First-principles data

rhombohedral FePbF$_{6}$ (R$\bar{3}$, #148); HSE; volume of the unit cell (hexagonal axes, Z = 3) 411.5 Å³; volume per atom 17.15 Å³
RbMgAuSe2 (Cmme); r²SCAN; conventional cell volume 571.4 Å³; number of formula units Z 4
tetragonal MgMn$_{4}$S$_{4}$Te (I$\bar{4}$m2, #119); GGA-PBEsol; unit cell volume (Z = 2) 454.4 Å³; volume per atom 22.72 Å³
KTaN2 (Pbca); r²SCAN; volume of the conventional unit cell 1158 Å³; number of formula units Z 16
cubic FeMnNi$_{2}$ (F$\bar{4}$3m, #216); GGA-PBEsol (remark: not the ground state); unit cell volume (16 atoms) 177.8 Å³
Yb4Hf3O12 (P-1); r²SCAN; cell volume 241.5 Å³; number of formula units Z 1; volume per atom 12.71 Å³
rhombohedral TmHfPd$_{4}$Sn$_{2}$ (R$\bar{3}$m, #166); GGA-PBE; unit-cell volume (hexagonal axes) 448.3 Å³; number of formula units Z 3
monoclinic MgLa$_{2}$Pt$_{2}$Al$_{3}$ (Cm, #8); PET-MAD-S 1.6 (machine-learned potential); unit-cell volume 348.5 Å³; number of atoms in the cell 16; volume per atom 21.78 Å³
Co2HfSi2 (I4/mmm); HSE; cell volume V 129.8 Å³; number of atoms in the cell 10
trigonal Sr$_{3}$P$_{2}$ (strontium phosphide) (P$\bar{3}$m1, #164); r²SCAN (remark: doubtful: it relaxed to a cell whose proportions differ from the given one's by over 8%); volume of the unit cell 158.2 Å³; number of formula units Z 1
tetragonal TaPtSi$_{2}$ (P4/mmm, #123); GGA-PBEsol; cell volume V (4 atoms) 57.77 Å³
ilmenite zinc metastannate; GGA-PBEsol; volume of the conventional unit cell (hexagonal axes, Z = 6) 343.6 Å³